| compound | space group | theory | result |
|---|---|---|---|
| Sr9Ti6O20(O2) | P2/m | r2SCAN+U | cell volume V (37 atoms) 507.3 Å³ |
| ZrTaN2 | P-3m1 | optB88-vdW | cell volume V 46.67 Å³; number of formula units Z 1 |
| BaSeO4 | F-43m | DFT-PBEsol | unit cell volume 435.8 Å³; number of formula units Z 4; volume per atom 18.16 Å³ |
| UFeGa5 | P4/mmm | DFT-r2SCAN | cell volume V (Z = 1) 123.4 Å³ |
| W3NbC4 | Amm2 | DFT-PBEsol | unit cell volume (Z = 2) 168.4 Å³ |
| FeInGa2 | P2_1/c | r2SCAN+rVV10 | unit cell volume 272.3 Å³; number of atoms in the cell 16 |
| MgO | Fm-3m | DFT-PBEsol | conventional cell volume (8 atoms) 74.96 Å³ |
| BeZn3Te4 | Pm | DFT-r2SCAN | unit-cell volume 216.3 Å³; number of formula units Z 1 |
| LiAgPbF6 | P312 | DFT-r2SCAN | cell volume V (Z = 1) 127.2 Å³; volume per atom 14.13 Å³ |
| purple plague (AuAl2) | Fm-3m | DFT-PBEsol | cell volume V (12 atoms) 216.3 Å³ |
| Ba5Sc2Sn2O11F2 | I4/mmm | DFT-r2SCAN | unit cell volume 664.0 Å³; number of atoms in the cell 44 |
| K2Li2TiSe4 | C222 | DFT-HSE06 | unit cell volume 496.2 Å³; number of formula units Z 2 |
| LaTa2Ge2 | I4/mmm | DFT-r2SCAN | unit cell volume 206.9 Å³; number of atoms in the cell 10 |
| Zr2Nb2CN3 | Cmmm | DFT-PBEsol | unit-cell volume (Z = 2) 181.7 Å³ |
| SrCuZnF7 | P2_1/c | DFT-r2SCAN | unit cell volume 487.6 Å³; number of formula units Z 4; volume per atom 12.19 Å³ |
| alpha-BeCl2 | Ibam | PBE+D3(BJ) | unit cell volume 265.2 Å³; number of formula units Z 4 |
| PdNi5Sn2 | Pmm2 | PET-OMat-S (machine-learned potential) | unit-cell volume 108.5 Å³; number of formula units Z 1 |
| ZrPtZn | Cmcm | rMS-RPBEl | cell volume (12 atoms) 208.2 Å³ |
| half-Heusler MgPtSb | F-43m | DFT-PBEsol | unit cell volume 247.2 Å³; number of atoms in the cell 12 |
| Ta2Mn | I4/mcm | DFT-HSE06 | cell volume V (12 atoms) 202.0 Å³ |
| Zr2CuSi | Pmc2_1 | DFT-r2SCAN | cell volume 143.2 Å³; number of atoms in the cell 8 |
| Ba2Cu2PAs | P-6m2 | PET-OMAD-S (machine-learned potential) | cell volume (6 atoms) 140.8 Å³ |
| SnS | Pnma | SevenNet-0 (machine-learned potential) | volume of the conventional unit cell 205.2 Å³; number of formula units Z 4; volume per atom 25.66 Å³ |
| Ta2Ti2S6TeSe | Cm | DFT-PBEsol | cell volume (24 atoms) 482.5 Å³ |